Calculated properties

Task: estimate the r2SCAN meta-GGA result for CdTiCo₆C₂ in P4/mmm, no. 123.
Answer: unit cell volume (10 atoms) 105.5 Å³

Q: What does MACE-MPA-0 (machine-learned potential) give for Ta₃Nb in Fm-3m, no. 225?
A: The unit-cell volume is 292.2 Å³ and the number of atoms in the cell is 16.

Task: estimate the r2SCAN meta-GGA result for BaBiO3 in Pm-3m.
Answer: conventional cell volume (Z = 1) 83.44 Å³ and volume per atom 16.69 Å³

Q: What does r2SCAN meta-GGA give for Ba2NbO4 in I4/mmm?
A: The volume of the unit cell (14 atoms) is 225.2 Å³.

Q: What does r2SCAN meta-GGA give for RbBe₂PS in Amm2, no. 38?
A: The volume of the conventional unit cell (Z = 2) is 198.8 Å³.

Task: estimate the SevenNet-0 (machine-learned potential) result for Rh₅Pt in P4/mmm, no. 123.
Answer: unit cell volume (Z = 1) 87.00 Å³

Q: What does DFT (PBEsol) give for ZrCd₃ in Pm-3m, no. 221?
A: The volume of the conventional unit cell (4 atoms) is 81.95 Å³.

Q: What does MACE-MPA-0 (machine-learned potential) give for Zr₃Te in Pm-3m, no. 221?
A: The unit-cell volume (4 atoms) is 85.87 Å³.

Task: estimate the DFT (PBEsol) result for Sn₂Ge₃SeTe₄ in Cm, no. 8.
Answer: unit cell volume 552.3 Å³, number of formula units Z 2 and volume per atom 27.62 Å³

Q: What does r2SCAN+D3(BJ) give for Sc2S2BrI in Pmm2?
A: The unit-cell volume is 164.6 Å³ and the number of atoms in the cell is 6.

Task: estimate the r2SCAN meta-GGA result for Th3P4-type La₃S₄.
Answer: unit-cell volume 671.7 Å³ and number of formula units Z 4

Q: What does DFT (PBE) give for CdSe in P63/mmc?
A: The unit-cell volume is 95.77 Å³ and the number of atoms in the cell is 4.

Q: What does r2SCAN+U+rVV10 give for Cs₃Mn₂F₉ in Cm, no. 8?
A: The cell volume V (Z = 2) is 513.8 Å³ and the volume per atom is 18.35 Å³.

Q: What does r2SCAN+rVV10 give for GeAs₂S₆ in R3, no. 146?
A: The conventional cell volume (hexagonal axes) is 613.4 Å³, the number of formula units Z is 3 and the volume per atom is 22.72 Å³.

Task: estimate the PET-OMAD-S (machine-learned potential) result for rock-salt magnesium selenide.
Answer: conventional cell volume (Z = 4) 161.6 Å³

Task: estimate the r2SCAN meta-GGA result for Be3CdHg3S7 in R3m.
Answer: volume of the unit cell (hexagonal axes, 42 atoms) 864.3 Å³

Q: What does vdW-DF2 give for Ti₂GeO₆ in C2, no. 5?
A: The cell volume V is 308.9 Å³ and the number of atoms in the cell is 18.

Task: estimate the r2SCAN meta-GGA result for Na₂ZnGe₂Se₆ in I4/mcm, no. 140.
Answer: unit cell volume (Z = 4) 1164 Å³

Q: What does PET-OMAD-S (machine-learned potential) give for ScVNO in R3m?
A: The conventional cell volume (hexagonal axes) is 116.2 Å³, the number of formula units Z is 3 and the volume per atom is 9.683 Å³.

Q: What does BEEF-vdW give for W₃MoRu₂ in Cmmm, no. 65?
A: The unit cell volume is 186.2 Å³ and the number of formula units Z is 2.

Q: What does r2SCAN meta-GGA give for MgGaBO₄ in I-4, no. 82?
A: The unit cell volume is 148.0 Å³ and the number of formula units Z is 2.

Q: What does r2SCAN meta-GGA give for MgTi₂Ga₂ in P4/mbm, no. 127?
A: The unit cell volume (Z = 2) is 168.5 Å³.

Q: What does r2SCAN+rVV10 give for C₁₃H₁₃N in P2₁, no. 4?
A: The cell volume V (Z = 2) is 454.7 Å³.

Task: estimate the DFT (PBEsol) result for TaZrWMo in F-43m, no. 216.
Answer: unit cell volume (16 atoms) 274.9 Å³ and volume per atom 17.18 Å³